First-principles data

IBrCl5 (space group C2) by r2SCAN+rVV10 → E_form -0.2 eV per atom
B20 CrSi by RPA@r2SCAN → E_form -0.2 eV per atom [experiment: formation enthalpy -15 kcal/mol, or -0.325 eV/atom (298 K)]
SrCdH2O2F2 (space group Pm) by r2SCAN → E_form -2.2 eV per atom
Ce3Ag4Sn4 (space group Immm) by r2SCAN → E_form -0.6 eV per atom
CaAlNi4 (space group F-43m) by PET-OMat-S (machine-learned potential) → E_form -0.2 eV per atom
Ba2Ca2Cu3HgO8 (space group P4/mmm) by r2SCAN → E_form -1.9 eV per atom
Fe2Ir3 (space group R-3m) by r2SCAN → E_form -0.1 eV per atom
NaMgBSe3 (space group Pnma) by HSEsol → E_form -0.8 eV per atom